Calculated properties

r²SCAN gives SmNiGa4 in Cmcm a unit cell volume of 412.8 Å³ and a number of atoms in the cell of 24.

MACE-MPA-0 (machine-learned potential) predicts that CaZn3O4 in I-42m has a unit cell volume of 217.6 Å³ and a number of formula units Z of 2.

r²SCAN gives Hf₃ON in R3m, No. 160 a unit cell volume (hexagonal axes, Z = 3) of 208.4 Å³.

r²SCAN gives rhombohedral FeLaO₃ (remark: doubtful) a unit cell volume (hexagonal axes) of 366.3 Å³ and a number of atoms in the cell of 30.

GGA-PBEsol predicts that LiSn2Cl5 in P1 has a unit cell volume (8 atoms) of 215.3 Å³ and a volume per atom of 26.92 Å³.

SevenNet-0 (machine-learned potential) predicts that Ga₂NbSn₃N₂ in P3m1, No. 156 has a unit cell volume of 156.5 Å³, a number of atoms in the cell of 8 and a volume per atom of 19.56 Å³.

r²SCAN predicts that Mo₂BiCsO₈ in P3̄m1, No. 164 has a unit cell volume of 264.4 Å³ and a number of atoms in the cell of 12.

PET-MAD-S 1.6 (machine-learned potential) predicts that Cu3Au-type Rh₃Hf has a unit cell volume (4 atoms) of 60.02 Å³ and a volume per atom of 15.01 Å³.

r²SCAN+rVV10 gives CsCuS2 in Cmcm a unit cell volume (16 atoms) of 498.1 Å³.

r²SCAN predicts that V₂ZrO₄ in Imma, No. 74 has a unit cell volume of 292.9 Å³, a number of formula units Z of 4 and a volume per atom of 10.46 Å³.

MACE-MPA-0 (machine-learned potential) gives SrAgGe3 in I4mm a unit cell volume of 227.6 Å³ and a number of formula units Z of 2.

HSE gives La5LuSi12N22 in P4nc a unit cell volume (80 atoms) of 989.6 Å³.

r²SCAN+rVV10 predicts that TiCuLi₃Se₄ in P4̄2m, No. 111 has a unit cell volume (9 atoms) of 200.8 Å³.

r²SCAN+rVV10 gives MgSe in P42/mnm a unit cell volume (8 atoms) of 216.3 Å³.

r²SCAN+U+rVV10 predicts that In₂Mn₃I₈ in C2/m, No. 12 has a unit cell volume (Z = 2) of 988.5 Å³.

r²SCAN+rVV10 gives ZrSe₂O₆ in Pa3̄, No. 205 a unit cell volume (Z = 4) of 616.3 Å³.

r²SCAN+U gives V₂NaF₆ in P4/nbm, No. 125 a unit cell volume of 239.9 Å³ and a number of formula units Z of 2.

LDA predicts that Al₂Ga₃InSb₆ in Pmm2, No. 25 has a unit cell volume (Z = 1) of 345.4 Å³.

GGA-PBE gives Pb₂Ru in P4₂/mnm, No. 136 a unit cell volume (6 atoms) of 161.6 Å³.

r²SCAN gives TlRbI₂Br₂ in I4mm, No. 107 a unit cell volume (Z = 2) of 512.4 Å³.

GGA-PBEsol predicts that Mg₂SiS₄ in P3̄m1, No. 164 has a unit cell volume (Z = 2) of 275.3 Å³.

r²SCAN+D4 predicts that AgCuBr₂ in P4̄m2, No. 115 has a unit cell volume of 102.9 Å³ and a number of formula units Z of 1.

SevenNet-0 (machine-learned potential) predicts that TiWN₂ in P3̄m1, No. 164 has a unit cell volume of 39.89 Å³ and a number of formula units Z of 1.

PET-OMat-S (machine-learned potential) predicts that ordered Si₀.₅Sn₀.₅ in R3̄m, No. 166 has a unit cell volume (hexagonal axes) of 662.1 Å³ and a number of atoms in the cell of 24.

r²SCAN+rVV10 gives Sc₄SnS₇ in P3̄m1, No. 164 a unit cell volume of 261.9 Å³ and a number of formula units Z of 1.

r²SCAN+rVV10 predicts that YNa₃Br₆ in P3̄1c, No. 163 has a unit cell volume (20 atoms) of 607.2 Å³.

r²SCAN+D3(BJ)-ATM+SOC gives ZnHgTe₂ in R3m, No. 160 a unit cell volume (hexagonal axes) of 375.6 Å³ and a number of formula units Z of 3.

rev-vdW-DF2 gives PdReSe2Te2 in Pm a unit cell volume of 136.1 Å³ and a number of atoms in the cell of 6.

PET-MAD-S 1.6 (machine-learned potential) gives ZrMoCSi in R3m a unit cell volume (hexagonal axes) of 173.4 Å³, a number of atoms in the cell of 12 and a volume per atom of 14.45 Å³.

SevenNet-0 (machine-learned potential) predicts that Zn₂CdO₃ in Cc, No. 9 has a unit cell volume (24 atoms) of 331.2 Å³.

MACE-MPA-0 (machine-learned potential) gives PbCaAg₂Cl₆ in R3, No. 146 a unit cell volume (hexagonal axes) of 838.7 Å³, a number of formula units Z of 3 and a volume per atom of 27.96 Å³.

r²SCAN predicts that Pd₂Mg₃As₂ in Pbcm, No. 57 has a unit cell volume of 491.4 Å³ and a number of formula units Z of 4.